Computed values

Calculations on copper chromium oxide (CuCr2O4) [I41/amd, no. 141] with HSE06, harmonic yield a HSE06 vibrational entropy S_vib at 298 K of 110.6 J/(mol K), an upper-to-lower edge frequency ratio of the lowest phonon band gap (HSE06, 1 if no gap) of 1, a HSE06 hybrid-functional frequency of the top Gamma-point mode excluding the LO shift of 683 cm⁻¹, a wavenumber of the largest imaginary mode at the HSE06 level (written as negative, 0 if absent) of 0 cm⁻¹, a minimum Γ-point optical mode frequency with the HSE06 hybrid functional (imaginary modes negative) of 65 cm⁻¹ and a mean phonon wavenumber at the HSE06 level of 400 cm⁻¹. As measured, CuCr2O4 (I41/amd) has a standard entropy of 129.8 J/(mol K) (298 K).